Simulation summary

a film of Sr3As4(010) on SnO2(101) was studied in r2SCAN+rVV10, where its work of separation (WoS) equals 1.35 J/m^2, its shortest nearest-neighbour distance across the interface equals 2.36 Å and its interface dipole (ID) equals -2.05 eV.

a film of W2C(010) on ZrS3(001) was studied in r2SCAN+rVV10 (remark: this method failed a lab check: work of separation), where its work of separation (WoS) equals 2.56 J/m^2.

Within r2SCAN+rVV10, a film of VN(100) on AlB2(10-12) is found to have a work of separation (WoS) of 1.30 J/m^2, a shortest nearest-neighbour distance across the interface of 1.99 Å and a contact potential of -0.10 eV.

Within r2SCAN+rVV10, CuAu(101) bonded to Si-terminated Ti3SiC2(0001) is found to have an interfacial cleavage energy of 2.77 J/m^2, a Wad (capped at 2γ_metal) of 2.77 J/m^2, an angle of contact of 13.4 ° and an interfacial separation of 1.92 Å.

Within r2SCAN+rVV10, a film of As(0001) on HfW2(100) is found to have a work of separation (WoS) of 3.46 J/m^2, a shortest nearest-neighbour distance across the interface of 2.49 Å and a contact potential of 0.481 eV.

Cd(0001) on BaF2(111) (fluorite structure) was studied in r2SCAN+rVV10 (remark: this method failed a lab check: a work of adhesion's change between two substrates), where its interfacial cleavage energy equals 0.38 J/m^2, its Wad (capped at 2γ_metal) equals 0.38 J/m^2 and its angle of contact equals 99 °.

P63mc AlN(11-20) on P21/c TaON(100) was studied in r2SCAN+rVV10, where its work of separation (WoS) equals 3.38 J/m^2, its shortest nearest-neighbour distance across the interface equals 1.71 Å and its interface dipole (ID) equals -1.97 eV.

a film of Pd2B(010) on YF3(111) was studied in r2SCAN+rVV10 (remark: this method failed a lab check: work of separation), where its work of separation (WoS) equals 0.665 J/m^2.